According to r2SCAN, Cu2ZnSnSe3S (#8) has a volume-normalised absorption cross-section of a small spherical particle in water over 400–700 nm of 7.5 μm²/μm³ and a volume-normalised absorption cross-section of a small spherical particle in water over 700–1350 nm of 4.1 μm²/μm³. According to r2SCAN, Ca2AgSi3 (#69) has a volume-normalised absorption cross-section of a small spherical particle in water over 400–700 nm of 10 μm²/μm³ and a volume-normalised absorption cross-section of a small spherical particle in water over 700–1350 nm of 5.8 μm²/μm³.